Calculated properties

Compound & Symmetry & Theory & Result \\
\hline
NiCu5Pd3 & Imm2 & EAM (force field) & cell volume 232.0 Å³; number of atoms in the cell 18 \\
Bi$_{2}$TeSe & P3m1 & rVV10 & volume of the unit cell 403.3 Å³; number of formula units Z 3 \\
lithium iron molybdenum oxide Li$_{4}$Fe$_{5}$MoO$_{10}$ & P-1 & r2SCAN+U & unit cell volume 191.8 Å³; number of atoms in the cell 20 \\
MnBrCl & Pmn2$_{1}$ & r2SCAN+U & conventional cell volume 149.2 Å³; number of formula units Z 2; volume per atom 24.86 Å³ \\